1. orthorhombic Y₂ZnIn₃ [Fmmm]: r²SCAN average interband ε₂ between 800 and 2500 nm 23
2. tetragonal Ca₂TiRh₅B₂ [P4/mbm]: r²SCAN average interband ε₂ between 800 and 2500 nm 32
3. monoclinic Pd₈Sb₂P [C2/m]: r²SCAN average interband ε₂ between 800 and 2500 nm 34